Simulation summary

- TiFeRhGa (F-43m, #216): DFT-r2SCAN centroid of the Ti-projected phonon DOS 251 1/cm, centroid of the Fe-projected phonon DOS 219 1/cm, centroid of the Rh-projected phonon DOS 182 1/cm, centroid of the Ga-projected phonon DOS 192 1/cm
- ZnNiF6 (R-3, #148): r2SCAN+U centroid of the Zn-projected phonon DOS 186 1/cm, centroid of the Ni-projected phonon DOS 396 1/cm, centroid of the F-projected phonon DOS 336 1/cm
- CaV4O10 (Pmm2, #25): r2SCAN+U centroid of the Ca-projected phonon DOS 208 1/cm, centroid of the V-projected phonon DOS 365 1/cm, centroid of the O-projected phonon DOS 443 1/cm
- Ba2Zn2AsPO (Cm, #8): DFT-r2SCAN centroid of the Ba-projected phonon DOS 87 1/cm, centroid of the Zn-projected phonon DOS 145 1/cm, centroid of the As-projected phonon DOS 148 1/cm, centroid of the P-projected phonon DOS 233 1/cm, centroid of the O-projected phonon DOS 279 1/cm
- RbNbO3 (P4mm): DFT-r2SCAN centroid of the Rb-projected phonon DOS 98 1/cm, centroid of the Nb-projected phonon DOS 261 1/cm, centroid of the O-projected phonon DOS 406 1/cm
- α-As2Te3 (C2/m, #12): r2SCAN+rVV10 centroid of the As-projected phonon DOS 128 1/cm, centroid of the Te-projected phonon DOS 95 1/cm
- SiSeS (Ima2): r2SCAN+rVV10 centroid of the Si-projected phonon DOS 381 1/cm, centroid of the Se-projected phonon DOS 141 1/cm, centroid of the S-projected phonon DOS 257 1/cm
- Ta2AlC MAX phase (P6_3/mmc, #194): DFT-r2SCAN centroid of the Ta-projected phonon DOS 158 1/cm, centroid of the Al-projected phonon DOS 264 1/cm, centroid of the C-projected phonon DOS 647 1/cm
- NH4BAsO4F (Cc): r2SCAN+rVV10 centroid of the N-projected phonon DOS 640 1/cm, centroid of the H-projected phonon DOS 1753 1/cm, centroid of the B-projected phonon DOS 851 1/cm, centroid of the As-projected phonon DOS 330 1/cm, centroid of the O-projected phonon DOS 517 1/cm, centroid of the F-projected phonon DOS 354 1/cm
- NiFeTa4O12 (Cmmm, #65): r2SCAN+U centroid of the Ni-projected phonon DOS 203 1/cm, centroid of the Fe-projected phonon DOS 198 1/cm, centroid of the Ta-projected phonon DOS 167 1/cm, centroid of the O-projected phonon DOS 455 1/cm
- Mg6NiMnO8 (P4/mmm, #123): r2SCAN+U centroid of the Mg-projected phonon DOS 337 1/cm, centroid of the Ni-projected phonon DOS 220 1/cm, centroid of the Mn-projected phonon DOS 227 1/cm, centroid of the O-projected phonon DOS 429 1/cm
- Fe(SeO3)F (P2_1/c, #14): r2SCAN+U centroid of the Fe-projected phonon DOS 254 1/cm, centroid of the Se-projected phonon DOS 254 1/cm, centroid of the O-projected phonon DOS 437 1/cm, centroid of the F-projected phonon DOS 302 1/cm
- Ba2V3O9 (P2_1, #4): r2SCAN+U centroid of the Ba-projected phonon DOS 92 1/cm, centroid of the V-projected phonon DOS 383 1/cm, centroid of the O-projected phonon DOS 423 1/cm
- RbGa3 (I-4m2, #119): DFT-r2SCAN centroid of the Rb-projected phonon DOS 75 1/cm, centroid of the Ga-projected phonon DOS 139 1/cm
- ordered HgGe0.5Si0.5As2 (I-4, #82): r2SCAN+rVV10 centroid of the Hg-projected phonon DOS 63 1/cm, centroid of the Ge-projected phonon DOS 184 1/cm, centroid of the Si-projected phonon DOS 326 1/cm, centroid of the As-projected phonon DOS 175 1/cm
- FeAsP (Pmn2_1, #31): DFT-r2SCAN centroid of the Fe-projected phonon DOS 289 1/cm, centroid of the As-projected phonon DOS 211 1/cm, centroid of the P-projected phonon DOS 344 1/cm
- BaAsF5 (Pbcm, #57): DFT-r2SCAN centroid of the Ba-projected phonon DOS 102 1/cm, centroid of the As-projected phonon DOS 220 1/cm, centroid of the F-projected phonon DOS 254 1/cm
- Ag2HgSnS4 (I-42m, #121): r2SCAN+rVV10 centroid of the Ag-projected phonon DOS 68 1/cm, centroid of the Hg-projected phonon DOS 53 1/cm, centroid of the Sn-projected phonon DOS 140 1/cm, centroid of the S-projected phonon DOS 244 1/cm
- IrSiTe (P2_1/c, #14): DFT-r2SCAN centroid of the Ir-projected phonon DOS 149 1/cm, centroid of the Si-projected phonon DOS 344 1/cm, centroid of the Te-projected phonon DOS 154 1/cm
- FrBr2 (I4/mmm, #139): r2SCAN+rVV10 centroid of the Fr-projected phonon DOS 40 1/cm, centroid of the Br-projected phonon DOS 84 1/cm
- Ba3InRuIrO9 (P6_3mc, #186): DFT-r2SCAN average phonon wavenumber 286 1/cm, Debye temperature from the mean phonon frequency 548 K, widest phononic band gap 50 1/cm, zero-point energy (ZPE) 53.1 meV atom⁻¹, gravimetric heat capacity at constant volume (298 K) 0.321 J/g·K
- CoPd2 (Immm): DFT-r2SCAN centroid of the Co-projected phonon DOS 165 1/cm, centroid of the Pd-projected phonon DOS 151 1/cm
- LaMnN2 (Pmmn): DFT-r2SCAN centroid of the La-projected phonon DOS 135 1/cm, centroid of the Mn-projected phonon DOS 238 1/cm, centroid of the N-projected phonon DOS 410 1/cm
- Ba2CoInO5 (P21): r2SCAN+U centroid of the Ba-projected phonon DOS 106 1/cm, centroid of the Co-projected phonon DOS 234 1/cm, centroid of the In-projected phonon DOS 159 1/cm, centroid of the O-projected phonon DOS 356 1/cm